First-principles data

We ran LDA on a V_Sr (q = 0) center in SrFeRhAs2 (I-4m2, tetragonal) (25-atom cell, chemical potentials of the pure elements) (remark: doubtful: it includes the strain energy of another functional's geometry) and found that its formation energy is 2.84 eV.

We ran optB86b-vdW+SOC on MnAu2Sn (Fm-3m, cubic) and found that its density of states within about 0.2 eV of the Fermi energy is 0.341 states/eV per atom, its maximum local spin moment is 3.903 μ_B and its maximum absolute local orbital moment is 0.014 μ_B.

When Sc2S2Se (R-3m, rhombohedral) is calculated with SCAN (remark: doubtful: it includes the strain energy of another functional's geometry), the ΔH_f is -2.05 eV atom⁻¹.

We ran r2SCAN on RhSn (P6/mmm, hexagonal) and found that its calculated band gap is 0.00 eV.

When Rb2ZrF6 (rubidium hexafluorozirconate) (P-3m1, trigonal) is calculated with LDA (remark: the highest polar mode's), the zone-centre transverse optical phonon frequency is 515 cm^-1.

When Ce2O2Cl5 (Cmmm, orthorhombic) (-2.25% equibiaxial strain in (010)) is calculated with SevenNet-l3i5 (machine-learned potential), the volume is 28.8 A^3/atom.

When K2C3O3N3H (Cmcm) is calculated with r2SCAN, the per-atom electron population of the occupied N(2p) states is 3.9, the nitrogen 2p band centre (filled states only, valence band top at zero) is -3.73 eV, the per-atom electron population of the occupied H(1s) states is 0.5 and the hydrogen 1s band centre (filled states only, valence band top at zero) is -8.10 eV.

We ran r2SCAN on the (010) surface of La2Ni2Se (Cmmm) (no spin) and found that its work function is 3.60 eV.

When Cs3CdCl5 (I4/mcm, tetragonal) is calculated with r²SCAN+rVV10 and r²SCAN, the vibrational frequency with the highest IR intensity is 266 cm^-1, the infrared intensity I_IR of the strongest IR-active phonon is 202 km/mol, the total intensity of the IR-active modes is 804 km/mol and the maximum polar-mode LO frequency ω_LO is 288 cm^-1.

When YBO2Se (Cmc21, orthorhombic) is calculated with LMBJ, the electron effective mass m* is 3.04 mₑ.

When Nd2Fe15Al2 (R-3m, rhombohedral) is calculated with r2SCAN, the Nd 5d PDOS at E_F (states/eV/Nd atom) is 0.57, the Fe 3d PDOS at E_F (states/eV/Fe atom) is 0.71 and the Al 3p PDOS at E_F (states/eV/Al atom) is 0.28.

We ran M05 on Zn2Si2P3Bi (C2, monoclinic) and found that its calculated band gap is 2.07 eV.

When MgRh2Al (P4/mmm, tetragonal) is calculated with r2SCAN, the ρ × λ (worst axis) is 14.1 ×10⁻¹⁶ Ω m².

When the (001) face of Ag4Cu3 (C2/m, monoclinic) (t_film = 22.6 Å) is calculated with HSE06 (remark: doubtful: it includes the strain energy of another functional's geometry), the E_surf is 0.90 J/m².

When ScTaRu2 (Fm-3m, cubic) is calculated with r2SCAN, the ΔH_f is -0.68 eV atom⁻¹.

When Ti3Au2Ga (P4/mmm, tetragonal) is calculated with r2SCAN, the Im ε_inter at ħω = 3 eV is 11 and the Im ε_inter at ħω = 5 eV is 11.

We ran r2SCAN on RbK2I3 (P-3m1, trigonal) and found that its ΔH_f is -1.83 eV atom⁻¹.

We ran r2SCAN on Sb2OSe2 (Cmc21) and found that its ⟨V_Bader⟩(Sb) is 21.4 Å³, its ⟨V_Bader⟩(O) is 13.5 Å³ and its ⟨V_Bader⟩(Se) is 31.6 Å³.

When ordered Al0.5Ga0.5B2 (Fmm2, orthorhombic) is calculated with TM, the calculated band gap is 0.00 eV.

When RbCdSb (P63/mmc, hexagonal) is calculated with r²SCAN+rVV10 shifted to the HSE06 gap, the calculated absorption onset relative to the band gap is 0.02 eV, the E_onset (direct absorption, α = 10/μm) is 1.12 eV, the direct optical absorption coefficient α at λ = 589 nm is 11 per μm and the ideal solar cell efficiency for a 0.5 μm thick absorber with direct absorption only is 24.4 %.

We ran r2SCAN on BaMnGa2Ge (P4/mmm, tetragonal) and found that its largest spin magnetic moment in an atom-centered sphere is 2.50 μ_B.

When Ca2ZnS3 (P-3m1, trigonal) is calculated with PBEsol, the elastic tensor component C13 is 46.34 GPa, the elastic tensor component C33 is 121.4 GPa, the elastic tensor component C44 is 32.08 GPa, the ν_H is 0.340, the speed of sound (longitudinal, polycrystalline) is 5.612 km/s and the transverse wave speed c_T in a polycrystalline solid is 2.761 km/s.

We ran r²SCAN+rVV10 on WMoS4 (P-6m2) and found that its elastic constant C11 is 244 GPa, its elastic constant C12 is 60.1 GPa, its elastic constant C13 is 10.2 GPa, its elastic constant C33 is 49.3 GPa and its elastic constant C44 is 15.6 GPa.

We ran AM05 on InAuI2 (C2/m, monoclinic) and found that its volume is 39.8 A^3/atom.